Computed values

| Formula | Symmetry | Method | Result |
|---|---|---|---|
| CoP3 | Im-3 | r2SCAN | volume of the unit cell (32 atoms) 456.6 Å³ |
| SnPbSi4CGe5 | R3 | MACE-MPA-0 (machine-learned potential) | volume of the conventional unit cell (hexagonal axes, 36 atoms) 791.5 Å³ |
| PbSb2S2Te2 | R3m | rev-vdW-DF2 | conventional cell volume (hexagonal axes) 589.8 Å³; number of formula units Z 3 |
| NaMnF3 | Pnma | r²SCAN+D3 | unit-cell volume 248.2 Å³; number of atoms in the cell 20 |
| RhPdO₄ | #65 | PBEsol | unit-cell volume (Z = 2) 125.6 Å³; volume per atom 10.47 Å³ |
| Bi₂Mg₂LiK | #99 | LDA | volume of the conventional unit cell 176.3 Å³; number of atoms in the cell 6 |
| MgMoN2 | P63/mmc | PBE | conventional cell volume (Z = 2) 79.48 Å³; volume per atom 9.934 Å³ |
| Pt₃HfSc₂ | #63 | r2SCAN | unit-cell volume (24 atoms) 447.1 Å³ |
| BiInTi | #46 | r2SCAN | cell volume V 285.7 Å³; number of formula units Z 4 |
| AlTi₃ | #139 | r²SCAN+D3(BJ)-ATM | unit cell volume 131.4 Å³; number of atoms in the cell 8 |
| In₂S₂Te | #139 | PET-MAD-S 1.6 (machine-learned potential) | unit cell volume 242.4 Å³; number of formula units Z 2 |
| KAuGa | Pnma | r2SCAN | volume of the unit cell (Z = 4) 286.8 Å³ |
| Zr₅YO₉Se₂F | #25 | r2SCAN | cell volume (18 atoms) 242.3 Å³ |
| WTiO₃ | #12 | r²SCAN+D3(BJ) | cell volume 209.5 Å³; number of formula units Z 4 |
| HfTaSiGe | Pm | MACE-MPA-0 (machine-learned potential) | volume of the unit cell (Z = 2) 133.2 Å³ |
| CuSr₂O₃ | #71 | SevenNet-0 (machine-learned potential) | unit cell volume (12 atoms) 178.9 Å³ |
| Ni₉Mg₂La | #166 | r2SCAN | unit cell volume (hexagonal axes, Z = 3) 482.4 Å³ |
| Au₃Rb₂Te₃ | #189 | r²SCAN+rVV10 | cell volume V (8 atoms) 293.5 Å³ |
| In2SnTeO8 | Cmmm | r²SCANh | cell volume 294.0 Å³; number of atoms in the cell 24 |
| VTl₂Cl₃F | #71 | r²SCAN+U+rVV10 | cell volume (14 atoms) 335.0 Å³ |
| ZnGeN₂ | #156 | revPBE | unit-cell volume 49.49 Å³; number of formula units Z 1; volume per atom 12.37 Å³ |
| AlW3 | Immm | PBEsol | cell volume (Z = 2) 123.0 Å³; volume per atom 15.38 Å³ |
| CuAlTe2 | P-4m2 | r²SCAN+rVV10 | conventional cell volume (Z = 1) 108.0 Å³ |
| B4 MgO | - | r2SCAN | unit cell volume 47.12 Å³; number of formula units Z 2; volume per atom 11.78 Å³ |
| Zr₂SnBaO₆ | #25 | PBEsol | cell volume 145.1 Å³; number of atoms in the cell 10; volume per atom 14.51 Å³ |
| Nb3Sn2S5Se5 | P3m1 | r²SCAN+rVV10 | conventional cell volume (Z = 1) 334.4 Å³ |
| ZrTi3O8 | Cm | LDA | unit-cell volume 293.0 Å³; number of atoms in the cell 24; volume per atom 12.21 Å³ |
| delta-Al₃Pd₂ | - | r2SCAN | conventional cell volume (Z = 1) 79.45 Å³ |
| Bi₃Tl₂KS₆ | #12 | r2SCAN | unit cell volume (24 atoms) 655.2 Å³ |
| Ni₃LiF₁₂ | #1 | r²SCAN+U | conventional cell volume (Z = 1) 167.0 Å³ |
| Lu4C2SbAs | P-6m2 | PBEsol | unit cell volume (8 atoms) 150.1 Å³ |
| GaZn₂Au₈ | #12 | r2SCAN | unit cell volume (Z = 2) 373.1 Å³; volume per atom 16.96 Å³ |